{"formula": "Mn3NRu", "sg": "No. 47", "xc": "DFT (r2SCAN)", "cell volume per atom [Å3/atom]": 11.8}
{"formula": "CsRuO2", "sg": "I-42d", "xc": "hybrid DFT (HSE06)", "magnetic moment [μB per atom]": 0.00}
{"formula": "silver tetrafluoroaurate (AgAuF4)", "sg": "No. 140", "case": "F_i center, optimal growth conditions for forming the defect", "xc": "r2SCAN with HSE06 band edges", "energy of formation for net charge 0 with the electron chemical potential at the VBM [eV]": 0.33, "energy of formation for net charge -1 with the electron chemical potential at the VBM [eV]": 1.84}
{"formula": "CoZn6", "sg": "No. 225", "xc": "DFT (r2SCAN)", "mean Co spin magnetic moment including the spin polarization it induces [μ_B]": 1.09}
{"formula": "CrP3Sr3", "sg": "No. 64", "xc": "r2SCAN+rVV10", "principal EFG component V_zz at the Cr site [×10²¹ V/m²]": 0.56, "Cr-site field-gradient asymmetry parameter": 0.86, "absolute value of eQV_zz/h at the chromium nucleus [MHz]": 2.04, "maximum chromium nuclear quadrupole resonance (NQR) frequency [MHz]": 1.14}
{"formula": "SrAgCuSi2", "sg": "I-4m2", "xc": "hybrid DFT (HSE06)", "elastic modulus C33 [GPa]": 143.6, "elastic modulus C44 [GPa]": 57.84, "ν_VRH": 0.241, "polycrystalline longitudinal sound velocity [km s⁻¹]": 5.119, "shear sound speed (polycrystalline) [km s⁻¹]": 2.989, "elastic Debye temperature θ_D [K]": 370.1}
{"formula": "InNi2Sc", "sg": "No. 51", "xc": "DFT (r2SCAN)", "imaginary part of the interband dielectric function at 3 eV": 13, "imaginary part of the interband dielectric function at 5 eV": 6.6}
{"formula": "Pd2PtCd2S8", "sg": "C2/m", "xc": "SevenNet-l3i5 (machine-learned potential)", "remark": "without LO-TO splitting", "maximum zone-center phonon frequency (no LO-TO splitting) [cm^-1]": 342}
{"formula": "S2Sr3Te", "sg": "No. 71", "case": "Li_Sr center, Wyckoff site 2a, x = 0, y = 0, z = 0", "xc": "r2SCAN+rVV10 with HSE06 band edges", "remark": "further charges may be stable", "PL FWHM (300 K, electron capture, initial charge 0) [eV]": 0.36}
{"formula": "HgZn2S3", "sg": "Fdd2", "case": "F on S's site, site 16b at 0.02 0.42 0.62", "xc": "hybrid DFT (HSE06)", "(1−/1+) thermodynamic transition level above the valence band edge [eV]": 1.67, "(1−/1+) thermodynamic transition level below the conduction band edge [eV]": 0.43}
{"formula": "AgBiCl2S", "sg": "No. 63", "case": "Sr_Ag center, optimal growth conditions for forming the defect", "xc": "r2SCAN with HSE06 band edges", "midgap formation energy [eV]": 0.96}
{"formula": "Bi2O2Se(103) (I4/mmm) on a Ge2Sb2Te5(0001) (P-3m1) substrate", "xc": "r2SCAN+rVV10 with HSE06 band edges", "valence band offset ΔE_v (positive if lower in the substrate) [eV]": -0.806, "conduction band offset ΔE_c (positive if lower in the substrate) [eV]": -0.190}